At the r2SCAN+rVV10 level, C₁₆H₁₈CuO₁₀ (space group #2) shows a C11 of 22.1 GPa, a C12 of 13.1 GPa, a C13 of 10.2 GPa, a C22 of 36.8 GPa, a C23 of 28.8 GPa and a C33 of 43.5 GPa.
According to r²SCAN, Ca3AgAl3Ge2 (space group P-62m) has a C11 of 121 GPa, a C12 of 33.5 GPa, a C13 of 31.1 GPa, a C33 of 142 GPa and a C44 of 62.2 GPa.
According to r²SCAN, Ca3(BO3)2 (space group P-1) has a C11 of 188 GPa, a C12 of 60.5 GPa, a C13 of 63.1 GPa, a C22 of 119 GPa, a C23 of 70.7 GPa and a C33 of 150 GPa.
According to r²SCAN, Lu₃TaO₇ (space group #2) has a C24 of 4.0 GPa, a C25 of 2.5 GPa, a C26 of 25.2 GPa, a C34 of 26.0 GPa, a C35 of -23.7 GPa and a C36 of 14.7 GPa.
According to r²SCAN, SrRu₃O₉ (space group #11) has a C44 of 61.6 GPa, a C55 of 113 GPa, a C66 of 85.8 GPa, a C15 of -8.4 GPa, a C25 of 10.5 GPa and a C35 of -2.7 GPa.
According to r²SCAN, Sr2NiRhCu6 (space group R-3) has a C11 of 140 GPa, a C12 of 71.6 GPa, a C13 of 55.2 GPa, a C33 of 141 GPa, a C44 of 22.1 GPa and a C14 of -9.2 GPa.
According to r2SCAN+rVV10, InSe₃ (space group #1) has a C11 of 65.4 GPa, a C12 of 7.1 GPa, a C13 of 9.9 GPa, a C22 of 33.3 GPa, a C23 of 7.3 GPa and a C33 of 44.7 GPa.
According to r²SCAN, Sr₅Pa₃O₁₂ (space group #189) has a C11 of 143 GPa, a C12 of 58.2 GPa, a C13 of 63.4 GPa, a C33 of 254 GPa and a C44 of 55.1 GPa.
At the r²SCAN level, Ti₂GeSi (space group #38) shows a C44 of 64.9 GPa, a C55 of 63.1 GPa and a C66 of 152 GPa.
At the r2SCAN+U level, BaCo(CO₃)₂ (space group #2) shows a C45 of -1.3 GPa, a C46 of -9.3 GPa and a C56 of -12.6 GPa.
According to r²SCAN, Hf₆GaP₂ (space group #189) has a C11 of 265 GPa, a C12 of 97.3 GPa, a C13 of 96.6 GPa, a C33 of 219 GPa and a C44 of 97.9 GPa.
At the r²SCAN level, SnTaSe₂ (space group #194) shows a C11 of 137 GPa, a C12 of 41.8 GPa, a C13 of 20.3 GPa, a C33 of 166 GPa and a C44 of 10.0 GPa.
According to r2SCAN+U, Mn₂NbO₃(PO₄) (space group #8) has a C44 of 54.9 GPa, a C55 of 44.0 GPa, a C66 of 31.5 GPa, a C15 of 6.5 GPa, a C25 of 17.8 GPa and a C35 of 7.6 GPa.
According to r2SCAN+U and PBEsol+U, SnV₄S₈ (space group #216) has a C11 of 88.7 GPa, a C12 of 43.5 GPa, a C13 of 35.6 GPa, a C22 of 89.5 GPa, a C23 of 38.5 GPa and a C33 of 93.9 GPa.
According to r²SCAN, Sc₃RhGaAl₂Si₂ (space group #38) has a C44 of 74.9 GPa, a C55 of 105 GPa and a C66 of 104 GPa.
According to r²SCAN, ScHfZrCu (space group #99) has a C11 of 162 GPa, a C12 of 43.5 GPa, a C13 of 66.8 GPa, a C33 of 125 GPa, a C44 of 53.7 GPa and a C66 of 35.3 GPa.